Simulation summary

| compound | space group | case | theory | remark | result | experiment |
|---|---|---|---|---|---|---|
| monoclinic LiPuBr5 | #15 | - | r2SCAN+U | - | valence band edge splitting ΔEv between spin channels 0.14 eV; opposite-spin CBM relative to the overall CBM 1.26 eV | - |
| hafnia | - | nitrogen diffusing interstitially, monoclinic, q=+3 | CCSD(T) embedded in RPA+ | In earlier runs, with structures that HSE06 relaxed itself, its barrier was 1.56 eV, so r2SCAN's may not suit this or the later methods; this method missed its lab check | activation energy for migration in the (1 0 0) plane 1.70 eV | - |
| hexagonal Y3MnAl3SiGe | #174 | - | PBEsol+SOC | - | density of states within about 0.4 eV of the Fermi energy 0.515 states/eV per atom; largest atomic spin magnetic moment 1.995 μ_B; highest atom-resolved orbital moment mL in absolute value 0.041 μ_B | - |
| tetragonal Sr3Sc2O6 | #139 | (101) slab, outermost layer ScO, subsurface O | DFT-r2SCAN | - | Δz of surface Sc (positive away from the slab center) -0.16 angstrom; Δz of surface O (positive away from the slab center) 0.05 angstrom | - |
| kotulskite (palladium monotelluride) | - | - | DFT-r2SCAN | - | L* value 90; color coordinate a* -6; color parameter b* 12; C*ab 14 | - |
| monoclinic K4Pd(PO4)2 | #12 | - | DFT-r2SCAN | - | shortest P–O distance 1.52 angstrom; shortest Pd–O distance 2.05 angstrom; shortest K–O distance 2.67 angstrom | - |
| InTa(PO4)2(SO4) | Cc | Cl on O's site, site 4a at 0.44 0.45 0.36 | r2SCAN with HSE06 band edges | - | E_ZPL (hole capture, initial charge 0) 3.74 eV; Franck–Condon relaxation energy on hole trapping by the 0 charge state 1.04 eV; ⟨ħω⟩ (h⁺ capture, initial q = 0) 107 meV; classical barrier ΔEb for non-radiative hole capture in the 0 charge state 1.75 eV; peak photon energy emitted if hole capture by the 0 charge state is radiative 2.70 eV; free-to-bound emission linewidth at 300 K (hole capture in charge state 0) 0.80 eV | - |
| InV3O9 | C2/c | - | DFT-r2SCAN | - | B/G 1.55; speed of sound (longitudinal) 4.40 km/s; transverse sound velocity 2.59 km/s; average speed of sound 2.87 km/s; Debye temperature 334 K; minimum phonon thermal conductivity 0.82 W/mK | - |
| rhombohedral Na6TiCl8 | #166 | - | r2SCAN+U | - | E_above_hull 0.0 meV per atom; volumetric mass density 2.23 g/cc | - |
| rhombohedral Pb7Se3Te4 | #166 | - | DFT-PBEsol | doubtful | hole effective mass mh* harmonically averaged over directions 0.105 m_0 | - |
| orthorhombic Gd4GaSbS9 | #41 | - | DFT-HSE06 | - | calculated energy band gap 3.13 eV | band gap = 2.41 eV (orthorhombic) |
| tetragonal Co2Pd2Fe | #107 | - | DFT-PBEsol | - | C13 185.0 GPa; C33 274.9 GPa; C44 110.1 GPa; largest atomic spin magnetic moment 2.826 μ_B; ν (Hill average) 0.328; longitudinal sound speed in the polycrystalline material 5.570 km/s | - |
| orthorhombic Y2IrPtSi4 | #38 | (100) slab, outermost layer YIrSi2, subsurface YPtSi2 | DFT-r2SCAN | - | E_vac − EF 4.11 eV | - |
| Pm-3m TbHg (100)/Fm-3m KF (100) interface | - | - | r2SCAN+rVV10 | this method failed a lab check: work of separation | work of separation 0.790 J m⁻² | - |
| indium arsenide | - | cobalt interstitial, in the growth that favours it most | r2SCAN+rVV10 with HSE06 band edges | further charges may be stable | E_form at the VBM (q = +3) 1.97 eV; E_form at the VBM (q = +2) 1.26 eV; E_form at the VBM (q = +1) 1.31 eV | - |
| orthorhombic cesium strontium chloride | #62 | cesium vacancy | the study of a defect in DD-RSH-CAM (with r2SCAN+rVV10's lattice and size correction) | - | EC − ED (DD-RSH-CAM) 6.67 eV; DD-RSH-CAM acceptor transition level of the defect relative to the valence band maximum 2.39 eV; DD-RSH-CAM depth of the defect's deepest level from the nearer band edge 2.39 eV | - |
| tetragonal Mg3SnSe4 | #121 | (100) slab, 12.3 Å film | DFT-HSE06 | - | calculated Eg (direct) 0.915 eV | - |
| monoclinic CuFe(CO3)2 | #12 | - | r2SCAN+U+rVV10 | - | calculated energy band gap 0.64 eV | - |
| tetragonal La2CuAuAl6 | #99 | - | DFT-r2SCAN | - | formation energy from the elements -0.61 eV/atom | - |
| K2Sn2O3 | P42/nnm | - | r2SCAN+rVV10 | - | volumetric mass density 4.17 g/cc; energy above the lowest-energy combination of other phases 6 meV per atom; atomisation energy per atom 4.10 eV/atom | K2Sn2O3 (rhombohedral, R-3m): density = 3.98 g/cm³ |
| amorphous Ge0.49Te0.33Se0.18 | - | - | r2SCAN+rVV10 | a learned potential made the glass | vibrational specific heat (harmonic, T = 100 K) 0.205 J g⁻¹ K⁻¹; vibrational specific heat (harmonic, T = 150 K) 0.237 J g⁻¹ K⁻¹; vibrational specific heat (harmonic, T = 200 K) 0.250 J g⁻¹ K⁻¹; vibrational specific heat (harmonic, T = 250 K) 0.257 J g⁻¹ K⁻¹; vibrational specific heat (harmonic, T = 300 K) 0.262 J g⁻¹ K⁻¹; vibrational specific heat (harmonic, T = 400 K) 0.266 J g⁻¹ K⁻¹ | - |
| chalcopyrite zinc silicon arsenide | - | -3.6% biaxial strain in the (110) plane | DFT-PBEsol | - | volume 20.4 Å3/atom | - |
| rhombohedral Rb4HoTm3Se8 | #166 | - | r2SCAN+rVV10 shifted to the HSE06 gap | - | no(589 nm) 2.45; refractive index along the c axis at 589 nm 2.31 | - |
| C15 HfMo2 | - | (311) slab, outermost layer Hf, subsurface 3 Mo and, on the other side, outermost layer Mo, subsurface Hf | DFT-r2SCAN | - | mean E_surf 2.86 J m⁻²; average isotropic surface stress (positive = tensile) 2.7 N/m | - |
| triclinic YFe2B2 | #2 | - | DFT-r2SCAN | - | volume 12.4 Å3/atom | - |
| monoclinic Ag4Cd2SnGeS8 | #6 | at 3 GPa | DFT-PBEsol | - | average electron effective mass 0.10 m_0 | - |
| cubic In4GeTe4 | #217 | - | r2SCAN+rVV10 | - | formation energy from the elements -0.36 eV/atom | - |
| hexagonal In4Se3S | #194 | - | r2SCAN+rVV10 | - | volume 28.8 Å3/atom | - |
| orthorhombic In4PAsSb2 | #25 | +0.5% biaxial strain in the (001) plane | DFT-HSE06 | - | calculated Eg (direct) 0.358 eV | - |
| triclinic CoTi(PO4)2 | #2 | - | r2SCAN+U | - | maximum spin moment within an atomic sphere 2.58 μ_B | - |
| trigonal Pt3S2Se4 | #164 | - | TM | doubtful: it includes the strain energy of another functional's geometry | formation energy from the elements -0.36 eV/atom | - |
| Ba4Ag2O | P21/m | (010) surface, 11.7 Å film | DFT-HSE06 | doubtful: it includes the strain energy of another functional's geometry | specific surface energy 0.36 J m⁻² | - |